| Crystal | Symmetry | System | Method | Elastic modulus C13 [GPa] | Elastic modulus C33 [GPa] | Elastic modulus C44 [GPa] | Hill-averaged Poisson ratio | Polycrystalline longitudinal sound velocity [km s⁻¹] | Transverse acoustic velocity v_T in polycrystalline form [km s⁻¹] |
|---|---|---|---|---|---|---|---|---|---|
| NbNi2Al | P4/mmm, No. 123 | on the lattice of NbPd2Al | GGA-PBEsol | 64.49 | 119.2 | 75.33 | 0.257 | 4.892 | 2.800 |
| ZnAl4As4Te | R3m, No. 160 | - | r²SCAN | 35.14 | 140.0 | 34.68 | 0.260 | 5.438 | 3.097 |